Calculated properties

When the cobalt molybdenum nitride CoMoN2 in R3m is calculated with DFT (r2SCAN), the density is 7.44 g/cm³, the energy above competing phases is 119 meV/atom and the cohesive energy is 5.22 eV/atom.

When H2Rb2SeTe in Pmc2_1 is calculated with r²SCAN+rVV10, the largest Brillouin figure n⁷p²/ρv is 2223.5 10⁻⁹ m² s/kg, the change of the mean refractive index with pressure is 65.41 10⁻³ per GPa, the largest stress-optic coefficient is 44.1 per TPa and the largest acousto-optic figure of merit for longitudinal sound is 178.74 10⁻¹⁵ s³/kg.

When the lead tantalum selenide PbTa2Se4 in Imm2 is calculated with DFT (r2SCAN), the net moment is 0.00 μB/atom.

When HfW3Al2C2 in P3m1 is calculated with PET-OMat-S (machine-learned potential) (remark: without LO-TO splitting), the top optical phonon is 657 cm-1.

We ran DFT (r2SCAN) on the strontium copper germanide SrCuGe in P6_3/mmc and found that its density is 5.30 g/cm³, its energy above competing phases is 18 meV/atom, its cohesive energy is 3.65 eV/atom and its states at Fermi level is 0.74 per eV per atom.

We ran r²SCAN+rVV10, for the best-conducting or the mean polarisation on the scandium titanium platinum nitride ScTi2PtN in I4/mcm and found that its energy of the lowest plasmon for the best-conducting or the mean polarisation is 13.26 eV.

We ran LAK on the lead titanium selenide PbTiSe3 in P4mm and found that its calculated band gap is 0.29 eV.

When HfAl3 in I4/mmm (on the lattice of TiAl3) is calculated with DFT-PBEsol, the phonon-limited resistivity at 300 K is 8.2 μΩ cm.

In experiments on GaAs (F-43m), the thermal conductivity is 0.46 W/(cm K) (high resistivity). When the gallium arsenide GaAs is calculated with DFT-PBEsol, the mean lattice thermal conductivity at 300 K is 35.69 W/(m K) and the mean lattice thermal conductivity at 300 K with a single isotope of each element is 36.44 W/(m K).

We ran r²SCAN+rVV10 on the cesium tin fluoride CsSnF3 in Cmcm and found that its shear modulus is 7 GPa and its Young's modulus is 20 GPa.

We ran r²SCAN+rVV10 on F2O4SSn2 in P2 and found that its energy above competing phases is 158 meV/atom.

We ran DFT-PBE on H2MgO5P2 in Fdd2 and found that its density is 1.12 g/cm³ and its cohesive energy is 4.68 eV/atom.